Computed values

With r2SCAN, we obtain for cubic GeS [Fm-3m, No. 225] a unit cell volume (Z = 4) of 156.9 Å³. Calculations on MoPt2Zn [P4/mmm, No. 123] with AM05 yield a unit-cell volume of 57.57 Å³, a number of atoms in the cell of 4 and a volume per atom of 14.39 Å³. Calculations on In4Sb [P-3m1, No. 164] with TM yield a conventional cell volume (Z = 1) of 126.9 Å³. Calculations on Cu6Ge2S [P-62m] with PBEsol yield a cell volume V (Z = 1) of 117.1 Å³ and a volume per atom of 13.01 Å³.